Computed values

Calculations on Sb on S's site in Sb2S3 in C2/m (site 4i at 0.13 0 1.07) with HSE06 yield a transition level above valence band (+1/-1) of 0.89 eV and a transition level below conduction band (+1/-1) of 0.72 eV.